Calculations on NaCaOF in P4/mmm with r2SCAN meta-GGA yield an energy above the hull (EAH) of 57 meV/atom, a cohesive energy per atom of 4.75 eV/atom and a mass density of 3.10 g/cc.

With r2SCAN meta-GGA, we obtain for tetragonal Ce₄Si₂O₇Se₃ in I4₁/amd an energy above the hull (EAH) of 0.0 meV/atom, a cohesive energy per atom of 6.38 eV/atom and a mass density of 5.89 g/cc.

With r²SCAN+rVV10, we obtain for triclinic Tl₂GeS₃ in P1̄ an energy above the hull (EAH) of 0.0 meV/atom, a cohesive energy per atom of 3.50 eV/atom, a mass density of 6.06 g/cc and a formation energy per atom including spin-orbit coupling of -0.447 eV/atom. Measurements on it find a density of 5.66 g/cm³ (triclinic, directly measured density).

With r2SCAN meta-GGA, we obtain for monoclinic Na₂Tm₂US₆ in C2/m (remark: 4f levels left out) an energy above the hull (EAH) of 25 meV/atom, a mass density of 5.02 g/cc and a M_tot (excl. 4f) of 0.00 μB per formula unit.

Calculations on triclinic Ca₂NiSbO₆ in P1̄ with r²SCAN+U yield an energy above the hull (EAH) of 44 meV/atom, a mass density of 5.20 g/cc and a formation energy per atom including spin-orbit coupling of -2.224 eV/atom.

With r2SCAN meta-GGA, we obtain for SrTeO3 in P21/c an energy above the hull (EAH) of 0.0 meV/atom, a cohesive energy per atom of 4.62 eV/atom, a mass density of 5.09 g/cc and a formation energy per atom including spin-orbit coupling of -2.096 eV/atom. Experiment gives SrTeO3 (phase not stated) a density of 4.82 g/cm³.

With r²SCAN+rVV10, we obtain for C13H9Cl2N5OS2 in P-1 an energy above the hull (EAH) of 358 meV/atom, a cohesive energy per atom of 4.90 eV/atom and a mass density of 1.70 g/cc.

Calculations on CrVSe3 in P21/m with r2SCAN meta-GGA yield an energy above the hull (EAH) of 17 meV/atom, a cohesive energy per atom of 4.06 eV/atom and a mass density of 5.57 g/cc.

With r2SCAN meta-GGA, we obtain for tetragonal NaTlPdF₆ in P4₂nm an energy above the hull (EAH) of 19 meV/atom, a cohesive energy per atom of 3.43 eV/atom, a mass density of 5.61 g/cc and a formation energy per atom including spin-orbit coupling of -2.022 eV/atom.

With r²SCAN+rVV10, we obtain for monoclinic CaLaAuTe₃ in P2₁/m an energy above the hull (EAH) of 96 meV/atom, a cohesive energy per atom of 4.33 eV/atom, a mass density of 6.64 g/cc and a formation energy per atom including spin-orbit coupling of -1.358 eV/atom.

Calculations on trigonal SrPdWO₆ in P312 with r2SCAN meta-GGA yield an energy above the hull (EAH) of 86 meV/atom, a cohesive energy per atom of 5.42 eV/atom, a mass density of 6.25 g/cc and a formation energy per atom including spin-orbit coupling of -1.987 eV/atom.

Calculations on rhombohedral K₄Ce₃PmS₈ in R3̄m with r²SCAN+rVV10 yield an energy above the hull (EAH) of 0.0 meV/atom, a mass density of 3.66 g/cc and a total magnetization excluding the 4f moments of promethium of 3 μB per formula unit.